DFT results

V3GeN (Cmcm) by r²SCAN → volume 12 Å³/atom
In3Ga7Sn2 (P2/m) by r²SCAN → volume 23 Å³/atom